When Ni2AuAl (P4/mmm) is calculated with DFT-LDA, the cell volume (4 atoms) is 49.13 Å³. We ran DFT (PBEsol) on Ti4PAsBiSb (P2/m) and found that its cell volume is 149.2 Å³ and its number of formula units Z is 1. When Hf2RuNi (P4/mmm) is calculated with DFT (PBEsol), the cell volume is 64.05 Å³ and the number of formula units Z is 1. We ran DFT (PBEsol) on Sc2YAlN4 (P4mm) and found that its cell volume is 92.30 Å³ and its number of formula units Z is 1.